Q: What does DFT (r2SCAN) give for Al2 In1 Pt9 in P4/mmm, no. 123?
A: The bare intraband plasma frequency ħω_p is 4.34 eV, the lowest of the three principal unscreened plasma energies is 3.71 eV, the lowest plasmon energy ħω_pl is 20.86 eV, the solar absorptance at zero transmittance is 40 %, the luminous transmittance of a 10 nm thick film is 11 % and the hyperbolic window width is 0.00 eV.